formula, symmetry, method, remark, C11 [GPa], C12 [GPa], C13 [GPa], C33 [GPa], C44 [GPa]
BiO4Sb, "I41/a, #88", MACE-MPA-0 (machine-learned potential), doubtful: the cell is unstable against strain in DFT, 187.5, 131.7, 78.27, 148.5, 25.69